Calculations on rhombohedral Zn<sub>3</sub>IrMg<sub>2</sub> (R-3m) with r²SCAN yield an interband ε2 (0.5 eV) of 41, an interband ε2 (0.75 eV) of 29, an interband ε2 (1 eV) of 24, an interband ε2 (1.25 eV) of 23, an interband ε2 (1.5 eV) of 23 and an interband ε2 (2 eV) of 19.
Calculations on CuIn4 (P4/mmm) with r²SCAN yield an interband ε2 (3 eV) of 4.8 and an interband ε2 (5 eV) of 2.8.
With r²SCAN, we obtain for orthorhombic Pd<sub>5</sub>Si (Cmcm) an interband ε2 (3 eV) of 11 and an interband ε2 (5 eV) of 4.9.
With r²SCAN, we obtain for tetragonal Al<sub>2</sub>Co (P4/mmm) an interband ε2 (0.5 eV) of 2.7, an interband ε2 (0.75 eV) of 4.5, an interband ε2 (1 eV) of 7.2, an interband ε2 (1.25 eV) of 8.2, an interband ε2 (1.5 eV) of 4.7 and an interband ε2 (2 eV) of 5.3.
Calculations on Nb2NiTe2Se4 (C2/m) with r2SCAN+rVV10 yield an interband ε2 (3 eV) of 11 and an interband ε2 (5 eV) of 8.9.
With r2SCAN+rVV10, we obtain for triclinic Au<sub>3</sub>Sb<sub>2</sub>Te<sub>2</sub> (P-1) an interband ε2 (3 eV) of 14 and an interband ε2 (5 eV) of 6.9.
With r²SCAN, we obtain for cubic GaInAg (F-43m) an interband ε2 (3 eV) of 4.4 and an interband ε2 (5 eV) of 3.0.
With r²SCAN, we obtain for hexagonal In<sub>3</sub>CuRh<sub>2</sub>La<sub>3</sub> (P-62m) an interband ε2 (3 eV) of 14 and an interband ε2 (5 eV) of 7.7.
With r²SCAN, we obtain for hexagonal Hg<sub>4</sub>BaCs (P6/mmm) an interband ε2 (0.5 eV) of 40, an interband ε2 (0.75 eV) of 15, an interband ε2 (1 eV) of 13, an interband ε2 (1.25 eV) of 11, an interband ε2 (1.5 eV) of 8.6 and an interband ε2 (2 eV) of 13.
Calculations on orthorhombic Au<sub>5</sub>Mg<sub>2</sub>Ge (Cmmm) with r²SCAN yield an interband ε2 (0.5 eV) of 97, an interband ε2 (0.75 eV) of 93, an interband ε2 (1 eV) of 51, an interband ε2 (1.25 eV) of 34, an interband ε2 (1.5 eV) of 28 and an interband ε2 (2 eV) of 15.
Calculations on orthorhombic In<sub>4</sub>CuPdSc<sub>2</sub> (Amm2) with r²SCAN yield an interband ε2 (0.5 eV) of 26, an interband ε2 (0.75 eV) of 41, an interband ε2 (1 eV) of 35, an interband ε2 (1.25 eV) of 33, an interband ε2 (1.5 eV) of 29 and an interband ε2 (2 eV) of 20.
Calculations on orthorhombic Mg<sub>5</sub>Y<sub>6</sub>Ge (Cmmm) with r²SCAN yield an interband ε2 (3 eV) of 11 and an interband ε2 (5 eV) of 5.8.
With r²SCAN, we obtain for tetragonal ZnLa<sub>5</sub> (P4/mmm) an interband ε2 (0.5 eV) of 67, an interband ε2 (0.75 eV) of 44, an interband ε2 (1 eV) of 43, an interband ε2 (1.25 eV) of 40, an interband ε2 (1.5 eV) of 34 and an interband ε2 (2 eV) of 22.
With r2SCAN+rVV10, we obtain for tetragonal Sn<sub>3</sub>MgTe<sub>4</sub> (P4/mmm) an interband ε2 (3 eV) of 19 and an interband ε2 (5 eV) of 3.8.
Calculations on SrPt2Bi4 (P42/mnm) with r2SCAN+rVV10 yield an interband ε2 (3 eV) of 13 and an interband ε2 (5 eV) of 8.8.
Calculations on La2AuAl3 (Fmmm) with r²SCAN yield an interband ε2 (0.5 eV) of 54, an interband ε2 (0.75 eV) of 32, an interband ε2 (1 eV) of 24, an interband ε2 (1.25 eV) of 26, an interband ε2 (1.5 eV) of 18 and an interband ε2 (2 eV) of 16.
With r2SCAN+rVV10, we obtain for orthorhombic LaSr<sub>3</sub>Te<sub>4</sub> (Cmmm) an interband ε2 (3 eV) of 1.6 and an interband ε2 (5 eV) of 6.6.
With r²SCAN, we obtain for orthorhombic AlPtScSi (Cmc2<sub>1</sub>) an interband ε2 (0.5 eV) of 19, an interband ε2 (0.75 eV) of 19, an interband ε2 (1 eV) of 20, an interband ε2 (1.25 eV) of 24, an interband ε2 (1.5 eV) of 27 and an interband ε2 (2 eV) of 22.
With r²SCAN, we obtain for MgAg12Al6 (R-3) an interband ε2 (3 eV) of 9.0 and an interband ε2 (5 eV) of 3.8.
Calculations on cubic CuLaCaGe (F-43m) with r²SCAN yield an interband ε2 (0.5 eV) of 49, an interband ε2 (0.75 eV) of 22, an interband ε2 (1 eV) of 15, an interband ε2 (1.25 eV) of 18, an interband ε2 (1.5 eV) of 25 and an interband ε2 (2 eV) of 14.
Calculations on LaYCuSi3 (Fmmm) with r²SCAN yield an interband ε2 (0.5 eV) of 39, an interband ε2 (0.75 eV) of 13, an interband ε2 (1 eV) of 12, an interband ε2 (1.25 eV) of 20, an interband ε2 (1.5 eV) of 26 and an interband ε2 (2 eV) of 20.
With r2SCAN+rVV10, we obtain for monoclinic La<sub>6</sub>Sb<sub>3</sub>P<sub>2</sub>Se (C2/m) an interband ε2 (3 eV) of 9.7 and an interband ε2 (5 eV) of 7.6.
With r²SCAN, we obtain for orthorhombic ZnCu<sub>4</sub>Pt<sub>3</sub> (Immm) an interband ε2 (3 eV) of 11 and an interband ε2 (5 eV) of 5.3.
Calculations on tetragonal AlPd<sub>2</sub>Sc (P4/mmm) with r²SCAN yield an interband ε2 (3 eV) of 8.3 and an interband ε2 (5 eV) of 8.4.
Calculations on tetragonal AlTaZr<sub>2</sub> (P4/mmm) with r²SCAN yield an interband ε2 (3 eV) of 18 and an interband ε2 (5 eV) of 13.
Calculations on monoclinic RhBa<sub>4</sub>I<sub>2</sub>Cl (P2/m) with r2SCAN+rVV10 yield an interband ε2 (0.5 eV) of 11, an interband ε2 (0.75 eV) of 4.9, an interband ε2 (1 eV) of 2.6, an interband ε2 (1.25 eV) of 2.1, an interband ε2 (1.5 eV) of 2.5 and an interband ε2 (2 eV) of 5.3.
Calculations on tetragonal Ga<sub>12</sub>ZrSc<sub>3</sub> (P4/mmm) with r²SCAN yield an interband ε2 (0.5 eV) of 68, an interband ε2 (0.75 eV) of 24, an interband ε2 (1 eV) of 21, an interband ε2 (1.25 eV) of 22, an interband ε2 (1.5 eV) of 33 and an interband ε2 (2 eV) of 32.
Calculations on orthorhombic GaCuLa<sub>2</sub> (Pmmn) with r²SCAN yield an interband ε2 (0.5 eV) of 49, an interband ε2 (0.75 eV) of 48, an interband ε2 (1 eV) of 42, an interband ε2 (1.25 eV) of 39, an interband ε2 (1.5 eV) of 38 and an interband ε2 (2 eV) of 23.
Calculations on CaMg3Pd2 (P6/mmm) with r²SCAN yield an interband ε2 (0.5 eV) of 51, an interband ε2 (0.75 eV) of 60, an interband ε2 (1 eV) of 35, an interband ε2 (1.25 eV) of 24, an interband ε2 (1.5 eV) of 13 and an interband ε2 (2 eV) of 5.8.
Calculations on orthorhombic Al<sub>6</sub>Ag<sub>2</sub>Pd (Immm) with r²SCAN yield an interband ε2 (3 eV) of 23 and an interband ε2 (5 eV) of 4.5.
With r2SCAN+rVV10, we obtain for rhombohedral Hf<sub>4</sub>CaSe<sub>8</sub> (R-3m) an interband ε2 (3 eV) of 4.8 and an interband ε2 (5 eV) of 6.2.
Calculations on tetragonal Rh<sub>2</sub>ZrSi<sub>2</sub> (I4/mmm) with r²SCAN yield an interband ε2 (0.5 eV) of 29, an interband ε2 (0.75 eV) of 25, an interband ε2 (1 eV) of 25, an interband ε2 (1.25 eV) of 23, an interband ε2 (1.5 eV) of 23 and an interband ε2 (2 eV) of 20.